Computed values

tin zirconium oxide (SnZrO3) (Pm-3m, cubic) by LDA → unit cell volume 68.95 Å³, number of atoms in the cell 5
titanium chromium boride (TiCrB2) (Amm2, orthorhombic) by r²SCAN → unit cell volume 73.84 Å³, number of formula units Z 2, volume per atom 9.230 Å³
PbFCl (P63/mmc, hexagonal) by r²SCAN → unit cell volume 126.5 Å³, number of formula units Z 2, volume per atom 21.08 Å³
rubidium barium vanadium sulfide (RbBaVS4) (P21/m, monoclinic) by PBE → unit cell volume 433.7 Å³, number of formula units Z 2
francium protactinium telluride (Fr3PaTe8) (I-42m, tetragonal) by r2SCAN+rVV10 → unit cell volume (Z = 2) 1087 Å³, volume per atom 45.29 Å³
VOTe (Cmmm) by PBEsol → unit cell volume 192.6 Å³, number of atoms in the cell 12
Sc2HfZr2Co2 (P1) by r²SCAN → unit cell volume 271.6 Å³, number of formula units Z 2
Ta2CdC (P63/mmc) by HSE06 → unit cell volume 123.6 Å³, number of formula units Z 2
zinc blende BePo by HSE06 → unit cell volume 199.0 Å³, number of atoms in the cell 8
CS2 (P42/mnm) by PET-MAD-S 1.6+D3(BJ) (machine-learned potential) (remark: doubtful: it relaxed to a cell whose proportions differ from the given one's by over 8%) → unit cell volume 158.8 Å³, number of formula units Z 2
monoclinic ZrO2 (P21/c, monoclinic) by MACE-MPA-0+D3(BJ) (machine-learned potential) → unit cell volume (Z = 4) 145.0 Å³
cubic CsCdCl3 (Pm-3m) by PET-MAD-S 1.6 (machine-learned potential) → unit cell volume (5 atoms) 145.1 Å³
V2Zr2C3N (R-3m, rhombohedral) by PET-MAD-S 1.6 (machine-learned potential) → unit cell volume (hexagonal axes) 259.1 Å³, number of atoms in the cell 24
ScHf4O9(OH) (Pca21) by r²SCAN → unit cell volume 695.0 Å³, number of formula units Z 4
Ni-Ag-Cu compound Ni3Ag2Cu2 (I4mm, tetragonal) by SevenNet-l3i5 (machine-learned potential) → unit cell volume 185.8 Å³, number of atoms in the cell 14
lead oxide (PbO2) (Pnma, orthorhombic) by SevenNet-0 (machine-learned potential) → unit cell volume (Z = 4) 169.8 Å³
sulvanite-type TaCu3Te4 by r2SCAN+rVV10 → unit cell volume (Z = 1) 205.7 Å³, volume per atom 25.71 Å³
CaSn4 (Cmcm) by r²SCAN → unit cell volume (Z = 4) 550.2 Å³
copper gold fluoride (CuAu2F12) (C2/c, monoclinic) by r2SCAN+U → unit cell volume 772.8 Å³, number of formula units Z 4
orthorhombic perovskite PbBaO3 by r²SCAN → unit cell volume (Z = 4) 315.8 Å³
alpha-MnS (Fm-3m) by PET-OMat-S (machine-learned potential) (remark: not the ground state) → unit cell volume 123.0 Å³, number of formula units Z 4
rubidium copper arsenide (Rb5CuAs2) (R-3m, rhombohedral) by HSE06 → unit cell volume (hexagonal axes, Z = 3) 848.4 Å³
TeO3 (Pnna, orthorhombic) by PET-OMAD-S+D3(BJ) (machine-learned potential) → unit cell volume (16 atoms) 215.2 Å³
strontium gallium silicide (Sr4GaSi3) (Pmm2, orthorhombic) by r²SCAN → unit cell volume (8 atoms) 228.6 Å³, volume per atom 28.58 Å³